ZrTiTe4 (P2/m, no. 10) by PBE+D3(BJ) => conventional cell volume 159.3 Å³, number of formula units Z 1, volume per atom 26.55 Å³